Calculated properties

BaMnSnSe4 (Fdd2) was studied in r2SCAN+rVV10, where its magnetization M equals 0.00 μB per atom. W9Re (P-1) was studied in r2SCAN, where its magnetization M equals 0.00 μB per atom. MnSiO3 (Pbcn) was studied in r2SCAN+U, where its magnetization M equals 0.00 μB per atom. Within r2SCAN, Fe3Ir2 (I4/mmm) is found to have a magnetization M of 1.44 μB per atom. Within r2SCAN, Sc2AgGa3 (Fmmm) is found to have a magnetization M of 0.00 μB per atom. chalcopyrite ZnSiAs2 was studied in HSE06, where its magnetization M equals 0.00 μB per atom. Within r2SCAN, WC-type ZrTe is found to have a magnetization M of 0.00 μB per atom. Within r2SCAN+D4, TiIBr (P3m1) (remark: the magnetic order is undecided) is found to have a magnetization M of 0.00 μB per atom.